crystal  symmetry  system  method  energy of formation [eV]
Nb2Pd9Zn  P4/mmm, tetragonal  neutral Nb monovacancy (V_Nb), 24 atoms per supercell, pure elements as reference  r²SCAN  2.66